We ran r²SCAN+rVV10 on amorphous GeSbSe (atomic ratio Ge:Sb:Se = 17:34:49) (remark: a learned potential made the glass) and found that its density (d) is 5.177 g/cm3, its E-modulus is 23.138 GPa, its ⟨CN⟩ is 2.757, its bond length averaged over all bonds is 2.608 Å and its ΔE_form is -0.118 eV/atom.
When CoAl2 (Fm-3m) is calculated with DFT (PBEsol), the theoretical density is 4.231 g/cm3, the average distance from each atom to its closest neighbor is 2.432 Å, the cell parameter a is 5.617 Å and the average nearest-neighbor distance at the 8-coordinate Co site is 2.432 Å.
When BaPd2GeSb (P4/nmm) is calculated with DFT (r2SCAN), the theoretical density is 7.93 g/cm3.
We ran r²SCAN+U+rVV10 on Na2Ni3O5 (C2/m) and found that its theoretical density is 5.21 g/cm3, its energy relative to the most stable decomposition products is 26 meV per atom and its density of states at the Fermi energy is 0.26 per eV per atom.
When Be4Si3BC3N (P6_3mc) is calculated with DFT (r2SCAN), the theoretical density is 2.89 g/cm3, the energy relative to the most stable decomposition products is 61 meV per atom and the E_coh is 5.62 eV/atom.
We ran r²SCAN+rVV10 on amorphous Al–P–B–Si–O (22.5 at.% Al, 6.3 at.% P, 5.2 at.% B, 3 at.% Si and 63.1 at.% O) (remark: a learned potential made the glass) and found that its mass per unit volume is 2.87 g/cm3.
We ran r²SCAN+rVV10 on IST (Immm) and found that its theoretical density is 6.92 g/cm3, its energy relative to the most stable decomposition products is 43 meV per atom, its E_coh is 2.94 eV/atom and its density of states at the Fermi energy is 0.27 per eV per atom.
When Sr2NbO4 (I4/mmm) is calculated with r²SCAN+rVV10, the theoretical density is 5.44 g/cm3, the energy relative to the most stable decomposition products is 22 meV per atom, the E_coh is 6.25 eV/atom and the density of states at the Fermi energy is 0.23 per eV per atom.
We ran DFT (r2SCAN) on Zr8FeIr3 (C222) and found that its theoretical density is 9.38 g/cm3.
We ran r²SCAN+rVV10 on SrRhBi2 (P4/nmm) and found that its theoretical density is 9.15 g/cm3.
When Na6WP4 (P6_3mc) is calculated with DFT (r2SCAN), the theoretical density is 2.88 g/cm3, the energy relative to the most stable decomposition products is -72 meV per atom and the E_coh is 3.09 eV/atom.
When RbPrB12O (Imm2) (non-spin-polarized) is calculated with DFT (r2SCAN), the theoretical density is 3.79 g/cm3 and the density of states at the Fermi energy is 0.022 per eV per atom.
When ilmenite sodium bismuthate (R-3) is calculated with r²SCAN+U, the theoretical density is 6.49 g/cm3 and the energy relative to the most stable decomposition products is -32 meV per atom. Experiment gives it a density of 6.5 g/cm³ (given as relative density).
We ran r²SCAN+rVV10 on CsHgInSe3 (C2/c) and found that its theoretical density is 5.72 g/cm3, its energy relative to the most stable decomposition products is 4 meV per atom and its E_coh is 2.88 eV/atom.
We ran r²SCAN+rVV10 on amorphous Zr–Si–Ta–O (19.7 at.% Zr, 6.5 at.% Si, 6.1 at.% Ta and 67.7 at.% O) (remark: a learned potential made the glass) and found that its density (d) is 5.181 g/cm3, its E-modulus is 105.451 GPa, its average cation coordination number is 5.750, its bond length averaged over all bonds is 2.027 Å and its ΔE_form is -3.364 eV/atom.
We ran r²SCAN+U+rVV10 on CsNpVI6 (P312) and found that its theoretical density is 4.50 g/cm3.
When Ga7AlS8 (P3m1) is calculated with r²SCAN+D3(BJ), the theoretical density is 3.716 g/cm3, the average distance from each atom to its closest neighbor is 2.323 Å, the cell parameter a is 3.576 Å, the c-axis lattice parameter is 31.13 Å and the average nearest-neighbor distance at the 3-coordinate S site is 2.323 Å.
When CaAg2InF8 (P2/m) is calculated with DFT (r2SCAN), the theoretical density is 5.43 g/cm3.
When amorphous AsSeS (atomic ratio As:Se:S = 32:5:63) is calculated with r²SCAN+rVV10 (remark: a learned potential made the glass), the density (d) is 2.963 g/cm3, the E-modulus is 12.679 GPa, the ⟨CN⟩ is 2.320, the bond length averaged over all bonds is 2.256 Å and the ΔE_form is -0.028 eV/atom.
We ran DFT (r2SCAN) on Mg7Co4CuH24 (R3m) and found that its theoretical density is 3.17 g/cm3, its energy relative to the most stable decomposition products is 52 meV per atom, its E_coh is 2.72 eV/atom and its density of states at the Fermi energy is 0.08 per eV per atom.
We ran r²SCAN+rVV10 on CsBiO2 (Pbcm) and found that its theoretical density is 6.50 g/cm3 and its E_coh is 3.72 eV/atom.
When FeZrCl6 (C2/c) is calculated with r²SCAN+U+rVV10, the theoretical density is 2.98 g/cm3.
We ran r²SCAN+U on CaCoP2O7 (P-1) and found that its theoretical density is 3.64 g/cm3.
When Ag2CdBr4 (Cmmm) is calculated with r²SCAN+rVV10, the theoretical density is 5.80 g/cm3, the energy relative to the most stable decomposition products is 5 meV per atom and the E_coh is 2.64 eV/atom.